We ran rVV10 on HfSSe (space group P3m1, no. 156) (-2.4% biaxial strain in the (0001) plane, other dimensions held) and found that its E(ε) − E(0) is 13.84 meV/atom and its average in-plane stress (σ_xx + σ_yy)/2 (tensile > 0) is -3.926 GPa.
When Pb4GeS2Se3 (space group R-3m, no. 166) (-1.5% biaxial strain in the (11-20) plane, other dimensions held) is calculated with r²SCAN, the E(ε) − E(0) is 5.222 meV/atom and the average in-plane stress (σ_xx + σ_yy)/2 (tensile > 0) is -2.153 GPa.
We ran GGA-PBEsol on RaNa4P2 (space group R-3m, no. 166) (-2% uniaxial strain along [1-100]) and found that its E(ε) − E(0) is 1.916 meV/atom and its longitudinal stress in uniaxial tension (+) or compression (−) is -1.192 GPa.
We ran r2SCAN+D3(BJ) on PtSnO4 (space group Cmmm, no. 65) (+1.5% biaxial strain in the (100) plane) and found that its E(ε) − E(0) is 9.342 meV/atom and its average in-plane stress (σ_xx + σ_yy)/2 (tensile > 0) is 8.445 GPa.
We ran PET-OMat-S (machine-learned potential) on Ni3Fe4Pt (space group C2, no. 5) (+3% uniaxial strain along [100]) and found that its E(ε) − E(0) is 6.524 meV/atom and its longitudinal stress in uniaxial tension (+) or compression (−) is 5.458 GPa.
We ran r2SCAN+rVV10 on AuAg2RbS2 (space group C2/m, no. 12) (+1.6% biaxial strain in the (010) plane, other dimensions held) and found that its E(ε) − E(0) is 1.626 meV/atom and its average in-plane stress (σ_xx + σ_yy)/2 (tensile > 0) is 0.585 GPa.
We ran CHGNet 0.3.0+D3(BJ) (machine-learned potential) on BiSbGeO5 (space group Cm) (+0.8% uniaxial strain along [001]) and found that its E(ε) − E(0) is 0.250 meV/atom and its longitudinal stress in uniaxial tension (+) or compression (−) is 0.678 GPa.
When AlYN2 (space group P3m1, no. 156) (+3% uniaxial strain along [1-100]) is calculated with r²SCAN, the E(ε) − E(0) is 5.017 meV/atom and the longitudinal stress in uniaxial tension (+) or compression (−) is 3.762 GPa.
We ran SevenNet-0 (machine-learned potential) on IrMn3Hf2 (space group R-3m, no. 166) (-2% biaxial strain in the (11-20) plane) (remark: not the ground state; doubtful: it relaxed to a cell whose proportions differ from the given one's by over 8%) and found that its E(ε) − E(0) is 7.937 meV/atom and its average in-plane stress (σ_xx + σ_yy)/2 (tensile > 0) is -4.238 GPa.
When W3In2O12 (space group Pbcn, no. 60) (+3% biaxial strain in the (001) plane, other dimensions held) is calculated with r2SCAN+D3(BJ)+SOC, the E(ε) − E(0) is 7.551 meV/atom and the average in-plane stress (σ_xx + σ_yy)/2 (tensile > 0) is 2.229 GPa.
When ordered Mg0.5Zn0.5S0.75Te0.25 (space group R3m, no. 160) (+1.5% biaxial strain in the (0001) plane, other dimensions held) is calculated with TM (remark: doubtful: the cell isn't fully relaxed), the E(ε) − E(0) is 4.187 meV/atom and the average in-plane stress (σ_xx + σ_yy)/2 (tensile > 0) is 1.942 GPa.
We ran rSCAN on zinc-blende AlP (-1% uniaxial strain along [110]) and found that its E(ε) − E(0) is 0.932 meV/atom and its longitudinal stress in uniaxial tension (+) or compression (−) is -1.401 GPa.